SnTe (R3m) by GGA-PBEsol → unit-cell volume (hexagonal axes, 6 atoms) 185.7 Å³, volume per atom 30.95 Å³
In3Sn2 (C2/m) by PET-OMAD-S (machine-learned potential) (remark: doubtful: it relaxed to a cell whose proportions differ from the given one's by over 8%) → unit-cell volume (Z = 2) 259.5 Å³, volume per atom 25.95 Å³
hexagonal MnPtGa by MS0 → volume of the unit cell 88.38 Å³, number of atoms in the cell 6
Li4LuSc3Te8 (C2/m) by r2SCAN meta-GGA → unit-cell volume (Z = 2) 837.9 Å³
Ni8GeSi3 (Pm) by GGA-PBEsol → volume of the conventional unit cell (12 atoms) 129.9 Å³, volume per atom 10.83 Å³
tetragonal ZrO2 by GGA-PBEsol → conventional cell volume 66.55 Å³, number of atoms in the cell 6
NiAg2CuSn2 (Immm) by PET-OMat-S (machine-learned potential) → volume of the conventional unit cell 219.8 Å³, number of atoms in the cell 12
CsCl-type NiSi by optB86b-vdW → conventional cell volume (Z = 1) 22.60 Å³
SnSi7 (R3) by PET-OMAD-S (machine-learned potential) → unit cell volume (hexagonal axes, 24 atoms) 459.3 Å³
CuNbO4 (P21/m) by r2SCAN meta-GGA → unit-cell volume 142.7 Å³, number of formula units Z 2
La2Hg (P63/mmc) by GGA-PBEsol → conventional cell volume 178.7 Å³, number of formula units Z 2, volume per atom 29.78 Å³
Ba3AlO5 (I4/mcm) by HSE06 hybrid DFT → unit cell volume (36 atoms) 606.1 Å³